Calculated properties

When Pb3ZrTi2O9 (Cm, No. 8) is calculated with r²SCAN, the binding energy Eb of the Frohlich hole polaron is 113 meV and the Fröhlich polaron binding energy Ep (electron) is 162 meV.

When zinc-blende AlAs (F-43m) is calculated with r²SCAN, the binding energy Eb of the Frohlich hole polaron is 15 meV and the Fröhlich polaron binding energy Ep (electron) is 11 meV.

When Mg3CdTe4 (P-43m) is calculated with r²SCAN, the binding energy Eb of the Frohlich hole polaron is 34 meV and the Fröhlich polaron binding energy Ep (electron) is 16 meV.

When half-Heusler YNiBi is calculated with r²SCAN, the binding energy Eb of the Frohlich hole polaron is 2 meV and the Fröhlich polaron binding energy Ep (electron) is 4 meV.